Calculated properties

At the r²SCAN level, BaMg2PtGe (barium magnesium platinum germanide) (space group I4mm, #107) shows a shear modulus μ of 25.6 GPa, an E of 66.9 GPa, a Poisson's ratio of 0.31, a D_calc of 6.35 g cm⁻³, a bulk modulus B of 57.6 GPa and a universal anisotropy factor AU of 0.35. At the r²SCAN level, intermetallic CaZn5Al7 (space group Imm2, #44) shows a shear modulus μ of 20.1 GPa, an E of 55.5 GPa, a Poisson's ratio of 0.38, a D_calc of 4.28 g cm⁻³, a bulk modulus B of 78.3 GPa and a universal anisotropy factor AU of 0.12. At the r2SCAN+rVV10 level, Cs2TeBr4Cl2 (space group I4/mmm, #139) shows a shear modulus μ of 8.6 GPa, an E of 21.8 GPa, a Poisson's ratio of 0.26, a D_calc of 4.23 g cm⁻³, a bulk modulus B of 15.3 GPa and a universal anisotropy factor AU of 0.41. According to r2SCAN+rVV10, SrPb2SnTe4 (strontium lead tin telluride) (space group P4/mmm, #123) has a shear modulus μ of 25 GPa and an E of 62 GPa. At the r²SCAN level, Ba2AgZn3Ga4 (space group P-4m2) shows a shear modulus μ of 28.2 GPa, an E of 71.9 GPa, a Poisson's ratio of 0.27, a D_calc of 6.37 g cm⁻³, a bulk modulus B of 52.6 GPa and a universal anisotropy factor AU of 0.57. According to r²SCAN, SrNiGa6 (space group P4/mmm) has a shear modulus μ of 40.5 GPa, an E of 103 GPa, a Poisson's ratio of 0.27, a D_calc of 6.41 g cm⁻³, a bulk modulus B of 75.6 GPa and a universal anisotropy factor AU of 0.12. At the r²SCAN level, ZnSn2O5 (zinc tin oxide) (space group Cmcm, #63) shows a shear modulus μ of 58 GPa and an E of 155 GPa. According to r2SCAN+rVV10, C2H12ClNNa2O8P2 (space group P21/m, #11) has a shear modulus μ of 14.0 GPa, an E of 36.4 GPa, a Poisson's ratio of 0.30, a D_calc of 1.93 g cm⁻³, a bulk modulus B of 29.5 GPa and a universal anisotropy factor AU of 0.75. According to r²SCAN, LiBaBO3 (space group P21/c, #14) has a shear modulus μ of 35.4 GPa, an E of 91.3 GPa, a Poisson's ratio of 0.29, a D_calc of 4.46 g cm⁻³, a bulk modulus B of 69.1 GPa and a universal anisotropy factor AU of 0.74. At the r2SCAN+rVV10 level, Ca5(BO3)3F (space group Cm, #8) shows a shear modulus μ of 35 GPa and an E of 94 GPa. According to r²SCAN, YInTe2 (yttrium indium telluride) (space group R-3m, #166) has a shear modulus μ of 21 GPa and an E of 51 GPa. At the r2SCAN+rVV10 level, Na2ZnSnO4 (space group P2/m) shows a shear modulus μ of 66 GPa and an E of 166 GPa.